DFT results

r2SCAN+rVV10 gives the 155Gd Mössbauer effect in GdCBr (C2/m) an isomer shift δ at the Gd site referred to a source embedded in SmPd3 of 0.59 mm/s, a signed quadrupole coupling constant (QCC) of Gd of -5.67 mm/s, a main component V_zz of the EFG tensor at Gd of -12.9 ×10²¹ V/m² and a gadolinium electric field gradient (EFG) asymmetry parameter of 0.16.
r2SCAN predicts that the 155Gd Mössbauer effect in GdWO4I (C2/m) has an isomer shift δ at the Gd site referred to a source embedded in SmPd3 of 0.61 mm/s, a signed quadrupole coupling constant (QCC) of Gd of 3.37 mm/s, a main component V_zz of the EFG tensor at Gd of 7.66 ×10²¹ V/m² and a gadolinium electric field gradient (EFG) asymmetry parameter of 0.34.